Crystal	Functional	Ideal work of separation [J m-2]	Shortest distance across the interface [Å]	Interface dipole potential step ΔV [eV]
P42/mnm MgF2(100) on F-43m AlAs(100)	r2SCAN+rVV10	0.873	1.75	-1.12